Computed values

compound & space group & theory & result \\
\hline
orthorhombic ordered Sn$_{0.5}$Ge$_{0.5}$ & Amm2, No. 38 & PBEsol & volume of the unit cell 362.9 Å³; number of atoms in the cell 16 \\
orthorhombic Nb$_{3}$Ga & Pmmn, No. 59 & PET-OMAD-S (machine-learned potential) & volume of the unit cell 135.6 Å³; number of atoms in the cell 8; volume per atom 16.95 Å³ \\
ZrRuFeSn & F-43m & r2SCAN & volume of the unit cell (16 atoms) 254.6 Å³; volume per atom 15.91 Å³ \\
orthorhombic Fe$_{2}$B$_{7}$ & Pbam, No. 55 & r2SCAN & volume of the unit cell 514.8 Å³; number of formula units Z 8 \\
triclinic Eu$_{2}$B$_{5}$O$_{9}$(OH)·H$_{2}$O & P1, No. 1 & r2SCAN & volume of the unit cell (21 atoms) 207.3 Å³ \\
HgO & P3221 & MS-B86bl & volume of the unit cell (6 atoms) 118.9 Å³ \\
tetragonal ZrIr$_{2}$ & I4$_{1}$/amd, No. 141 & r2SCAN & volume of the unit cell (24 atoms) 388.7 Å³ \\
orthorhombic Sn$_{2}$Ge$_{3}$Si$_{3}$ & Cmm2, No. 35 & HSE06 & volume of the unit cell 391.9 Å³; number of formula units Z 2 \\
NaBaYWO6 & F-43m & r2SCAN & volume of the unit cell (40 atoms) 571.4 Å³; volume per atom 14.29 Å³ \\
Cu4SiCO6 & C2 & RPBE & volume of the unit cell 366.2 Å³; number of atoms in the cell 24 \\
monoclinic Ba$_{2}$VF$_{6}$ & P2$_{1}$/c, No. 14 & r2SCAN+U & volume of the unit cell 308.0 Å³; number of formula units Z 2 \\
monoclinic AuScCl$_{4}$ & C2/m, No. 12 & PET-OMat-S+D3(BJ) (machine-learned potential) & volume of the unit cell 315.8 Å³; number of formula units Z 2; volume per atom 26.32 Å³ \\
monoclinic NaYNiWO$_{6}$ & P2$_{1}$, No. 4 & r2SCAN+U & volume of the unit cell (Z = 2) 226.6 Å³; volume per atom 11.33 Å³ \\
tetragonal Ru$_{3}$OsGa$_{4}$Al$_{4}$ & P4mm, No. 99 & r2SCAN & volume of the unit cell 165.6 Å³; number of atoms in the cell 12; volume per atom 13.80 Å³ \\
monoclinic Y$_{2}$ScN$_{3}$ & C2/m, No. 12 & B3LYP & volume of the unit cell (Z = 4) 331.4 Å³ \\
Sn2GeSi5 & R3m & GFN1-xTB (tight binding) & volume of the unit cell (hexagonal axes) 1179 Å³; number of atoms in the cell 48; volume per atom 24.57 Å³ \\